DFT results

DFT (r2SCAN) run on Sr2PdGe (Amm2) finished: plasma energy = 2.81 eV, Fermi-surface rms average of vF = 4.14 ×10⁵ m/s, interconnect figure of merit ρλ = 29.5 ×10⁻¹⁶ Ω m², ħω_p,min = 1.33 eV, max. plasma freq. = 4.32 eV, product of resistivity and electron mean free path along the most favourable axis = 14.6 ×10⁻¹⁶ Ω m²
DFT (r2SCAN) run on Ba3Pd2Zn9 (Immm, #71) finished: plasma energy = 3.58 eV, Fermi-surface rms average of vF = 5.08 ×10⁵ m/s, interconnect figure of merit ρλ = 21.0 ×10⁻¹⁶ Ω m², ħω_p,min = 3.06 eV, max. plasma freq. = 4.24 eV, product of resistivity and electron mean free path along the most favourable axis = 15.8 ×10⁻¹⁶ Ω m²